Compound	Symmetry	expt.	Functional	Remark	Result
Pr$_{3}$Si$_{6}$N$_{11}$	P4bm	-	DFT (r2SCAN)	4f levels left out	E above hull 0.0 meV/atom; volumetric mass density 4.96 g cm⁻³
KNa2GaO3	Pnma	-	DFT (r2SCAN)	-	E above hull 0.0 meV/atom; cohesive energy per atom 3.87 eV atom⁻¹; volumetric mass density 3.34 g cm⁻³
TlYFeCl6	C2	-	r2SCAN+U+rVV10	-	E above hull 41 meV/atom; volumetric mass density 3.56 g cm⁻³; energy of formation including the spin-orbit interaction -1.791 eV atom⁻¹
hexagonal gallium sesquisulfide	P6$_{1}$	Ga2S3 (Cc): cohesive energy 3.92 eV per atom (heats of formation), density 3.6 g/cm³	DFT (r2SCAN)	-	E above hull 0.0 meV/atom; cohesive energy per atom 3.72 eV atom⁻¹; volumetric mass density 3.56 g cm⁻³
AgCoPuCl$_{6}$	P$\bar{3}$1c	-	r2SCAN+U	-	E above hull 47 meV/atom; volumetric mass density 4.55 g cm⁻³
TlPb$_{2}$Ta$_{3}$O$_{10}$	P4/mmm	-	DFT (r2SCAN)	-	E above hull 51 meV/atom; cohesive energy per atom 6.21 eV atom⁻¹; volumetric mass density 9.26 g cm⁻³; energy of formation including the spin-orbit interaction -2.401 eV atom⁻¹
InAl4Sb5	Imm2	-	r2SCAN+rVV10	-	E above hull 3 meV/atom; cohesive energy per atom 3.39 eV atom⁻¹; volumetric mass density 4.57 g cm⁻³; energy of formation including the spin-orbit interaction -0.227 eV atom⁻¹
LaNb$_{2}$O$_{6}$Cl	Pnma	-	DFT (r2SCAN)	-	E above hull 5 meV/atom; cohesive energy per atom 6.60 eV atom⁻¹; volumetric mass density 5.03 g cm⁻³
PuS$_{2}$O$_{9}$	P$\bar{1}$	-	r2SCAN+U	-	E above hull 0.0 meV/atom; volumetric mass density 4.44 g cm⁻³
KCd$_{4}$P$_{3}$	R$\bar{3}$m	-	DFT (r2SCAN)	-	E above hull 0.0 meV/atom; cohesive energy per atom 2.22 eV atom⁻¹; volumetric mass density 4.92 g cm⁻³
SrMgAsF	P4/nmm	-	DFT (r2SCAN)	-	E above hull 19 meV/atom; cohesive energy per atom 4.11 eV atom⁻¹; volumetric mass density 4.11 g cm⁻³
NdCu3Fe4O12	Im-3	-	r2SCAN+U	4f levels left out	E above hull 21 meV/atom; volumetric mass density 6.14 g cm⁻³; μ$_{net}$ without 4f moments 0.00 μB per formula unit
RbPdPaS$_{3}$	Cmcm	-	r2SCAN+rVV10	-	E above hull 0.0 meV/atom; cohesive energy per atom 5.15 eV atom⁻¹; volumetric mass density 5.93 g cm⁻³; energy of formation including the spin-orbit interaction -1.589 eV atom⁻¹
K$_{2}$PbZrTe$_{4}$	P2/m	-	r2SCAN+rVV10	-	E above hull 0.0 meV/atom; cohesive energy per atom 3.65 eV atom⁻¹; volumetric mass density 5.31 g cm⁻³; energy of formation including the spin-orbit interaction -1.004 eV atom⁻¹
vanadium trioxide	P$\bar{1}$	V2O3 (R-3c): density 4.87 g/cm³ (293 K)	r2SCAN+U	-	E above hull 62 meV/atom; volumetric mass density 4.65 g cm⁻³
RuAsP	Pmn2$_{1}$	RuAsP (loellingite, Pnnm): density 7.41 g/cm³ (298 K)	DFT (r2SCAN)	-	E above hull 6 meV/atom; cohesive energy per atom 4.75 eV atom⁻¹; volumetric mass density 7.30 g cm⁻³